Calculated properties

## CaH6IrNa (No. 129), under biaxial strain of +1.6% in the (001) plane
HSE06 results
ε⊥ (normal to the (001) plane): -0.738 %

## MgHfPtZn (P42/mmc), +2.4% biaxial strain in the (001) plane
r2SCAN results
ε⊥ (normal to the (001) plane): -3.702 %